Calculations on MgMnSe2 (space group P-4m2) with PBEsol+DMFT yield a largest screened d-shell local moment in the paramagnetic phase of 4.805 μ_B and a maximum instantaneous local moment of a d shell of 4.825 μ_B. Calculations on YTaFe (space group P4/nmm, No. 129) with r2SCAN yield a V$_{zz}$ at the Fe nucleus of 4.66 ×10²¹ V/m² and a η$_{Q}$(Fe) of 0.00. With r²SCAN+rVV10 with HSE06 band edges, we obtain for K vacancy in K8At5Br3 (space group R-3m) (site 18h at 0.16 0.84 0.59, in the growth that favours it most) a defect formation energy at the valence band maximum (q = +1) of -0.06 eV, a defect formation energy at the valence band maximum (q = 0) of 0.42 eV and a defect formation energy at the valence band maximum (q = -1) of 2.05 eV. Calculations on Y$_{2}$Ga$_{2}$Te (space group R$\bar{3}$m, No. 166) with r2SCAN yield a Drude plasma frequency of 2.39 eV, a Fermi-surface rms average of v$_{F}$ of 5.87 ×10⁵ m/s, a λ × ρ$_{0}$ of 52.1 ×10⁻¹⁶ Ω m², a ħω_p,min of 2.38 eV, a maximum Drude plasma frequency of 2.39 eV and a ρλ product along the best axis of 52.0 ×10⁻¹⁶ Ω m².